Computed values

| formula | symmetry | system | theory | remark | result |
|---|---|---|---|---|---|
| ScHfPt4Ge2 | Amm2 | - | r²SCAN | - | plasma frequency ω$_p$ 3.61 eV; root mean square (RMS) electron velocity on the Fermi surface 5.50 ×10⁵ m/s; ρ$_{0λ}$ product 21.6 ×10⁻¹⁶ Ω m²; minimum plasma frequency 1.74 eV; maximum plasma frequency 4.75 eV; ρλ product along the best axis 13.4 ×10⁻¹⁶ Ω m² |
| PbScO(AsO$_4$) | C2/c, #15 | - | r²SCAN+SOC | - | VB spin splitting 0.00 meV; k-linear spin-splitting coefficient of the valence band 0.00 eV Å; SOC-induced conduction-band spin splitting 0.00 meV; coefficient α of the linear-in-k spin splitting in the conduction band 0.00 eV Å |
| grossular garnet Ca$_3$Al$_2$Si$_3$O$_{12}$ | - | point defect Pr$_{\mathrm{Ca}}$ | r²SCAN with HSE06 band edges | 4f levels left out | (1+/0) charge transition level above the VBM 5.80 eV; (1+/0) charge transition level below the CBM 1.26 eV; (0/1-) charge transition level above the VBM 6.98 eV; (0/1-) charge transition level below the CBM 0.09 eV |
| stannite CuZn$_2$GaSe$_4$ | - | point defect Si$_{\mathrm{Ga}}$, under the most favorable growth conditions for the defect | r²SCAN with HSE06 band edges | - | ΔH$_f$ (E$_F$ = E$_{VBM}$ + E$_g$/2) 0.53 eV |
| CoRhTeO6 | P-31c | - | r²SCAN+U | - | μ_0M_s 0.47 T; spin polarization at the Fermi level -100 % |
| ScMgAuIn | F-43m | - | r²SCAN | - | G 28.1 GPa; tensile modulus 75.7 GPa; Poisson's coefficient ν 0.35; mass density 7.94 g/cm^3; bulk modulus −V(∂P/∂V) 82.9 GPa; A$_U$ 4.3 |
| K2TcI6 | P21/c | - | r²SCAN+rVV10 | - | rms displacement of I along the a axis at 298 K 0.180 angstrom; rms displacement of I along the b axis at 298 K 0.184 angstrom; 298 K rms displacement ⟨u_c²⟩^(1/2) of iodine atoms 0.179 angstrom |
| C (carbon) | Fd$\bar{3}$m, #227 | C$_{\mathrm{i}}$–P$_{\mathrm{C}}$ pair | r²SCAN | the host may rearrange around P_C–C_i(-1) | binding energy of the complex for P$_{\mathrm{C}}^{0}$ + C$_{\mathrm{i}}^{1-}$ → (P$_{\mathrm{C}}$-C$_{\mathrm{i}}$)$^{1-}$ (energy cost of separating the pair) 5.42 eV |
| AcGeRuO$_6$ | P$\bar{3}$1c, #163 | - | HSE | - | calculated bandgap energy 2.54 eV |
| PdPt$_4$S$_8$ | R$\bar{3}$m, #166 | - | r²SCAN | - | shortest Pt–S bond length 2.38 angstrom; shortest Pd–S bond length 2.58 angstrom |
| AlSbO$_4$ (aluminium antimonate) | I4$_1$md, #109 | for T = 300 K | r²SCAN | - | phonon frequency below which 50% of the heat is carried for a grain size of 100 nm 139 1/cm; phonon frequency below which 90% of the heat is carried for a grain size of 100 nm 318 1/cm |
| Cd2WVN4 | P-6m2 | on the lattice of Cd2WMoN4 | GGA-PBEsol | - | calculated bandgap energy 0.00 eV |